Calculated properties

Crystal; Symmetry; Method; Spin-conserving E_g^dir (G0W0/HSE06) [eV]; CBM spin splitting ΔE_CBM (G₀W₀/HSE06) [eV]; HSE06+G0W0 band gap [eV]; Valence band edge spin splitting (HSE06+G0W0) [eV]
CuVP2S6; P1; G0W0@HSE06; 2.24; 0.85; 2.08; 0.28
NiN2O2F4; No. 58; G0W0@HSE06; 3.88; 0.04; 3.74; 0.78